DFT results

Rh3PtGa2 (space group P2/m) by optB88-vdW -> unit cell volume (Z = 1) 87.26 Å³, volume per atom 14.54 Å³
rhombohedral ScInO3 (space group R32) by LDA -> volume of the conventional unit cell (hexagonal axes, Z = 6) 358.2 Å³, volume per atom 11.94 Å³
orthorhombic SnSi (space group Cmc21) by optB88-vdW -> conventional cell volume 224.5 Å³, number of formula units Z 4
orthorhombic Be3MgSe3Te (space group Pmm2) by LDA -> cell volume V (Z = 1) 157.9 Å³